## Ge$_{2}$V$_{3}$W$_{3}$ (R32)
r²SCAN results
energy above the convex hull: 32 meV atom⁻¹
cohesive energy: 5.93 eV per atom
density of states at the Fermi energy: 0.38 per eV per atom
bare Sommerfeld coefficient: 7.28 mJ/(mol K²)
crystallographic density D$_{x}$: 12.42 g/cc
ΔE$_{f}$ with SOC: -0.208 eV per atom

## BiSn$_{8}$ (I4/mmm)
r²SCAN results
energy above the convex hull: 233 meV atom⁻¹
cohesive energy: 2.92 eV per atom
density of states at the Fermi energy: 0.50 per eV per atom
bare Sommerfeld coefficient: 10.53 mJ/(mol K²)
crystallographic density D$_{x}$: 7.71 g/cc
ΔE$_{f}$ with SOC: 0.239 eV per atom

## Co$_{9}$GdSi$_{4}$ (I4/mcm)
r²SCAN results
energy above the convex hull: 5 meV atom⁻¹
cohesive energy: 5.05 eV per atom
density of states at the Fermi energy: 0.36 per eV per atom
bare Sommerfeld coefficient: 11.8 mJ/(mol K²)
crystallographic density D$_{x}$: 7.85 g/cc

## BaSi$_{3}$ (P6$_{3}$/mmc)
r²SCAN results
energy above the convex hull: 116 meV atom⁻¹
cohesive energy: 4.24 eV per atom
density of states at the Fermi energy: 0.34 per eV per atom
bare Sommerfeld coefficient: 3.20 mJ/(mol K²)
crystallographic density D$_{x}$: 3.92 g/cc

## HfMnRhTi (P4mm)
r²SCAN results
energy above the convex hull: 31 meV atom⁻¹
cohesive energy: 5.46 eV per atom
density of states at the Fermi energy: 0.19 per eV per atom
bare Sommerfeld coefficient: 1.76 mJ/(mol K²)
crystallographic density D$_{x}$: 10.61 g/cc
ΔE$_{f}$ with SOC: -0.540 eV per atom

## Ba$_{2}$O$_{8}$Ru$_{3}$ (C2/m)
r²SCAN results
heat capacity at 50 K and constant volume: 49 J/(mol K)
heat capacity at 100 K and constant volume: 110 J/(mol K)
heat capacity at 200 K and constant volume: 205 J/(mol K)
heat capacity at 298 K and constant volume: 256 J/(mol K)
heat capacity at 600 K and constant volume: 304 J/(mol K)
heat capacity at 1000 K and constant volume: 317 J/(mol K)

## NbPt (P4/nmm)
PBEsol+DMFT results
linear specific heat coefficient γ: 3.208 mJ/(mol K²)

## ZrCoSi (P21/m)
PBEsol+DMFT results
linear specific heat coefficient γ: 8.667 mJ/(mol K²)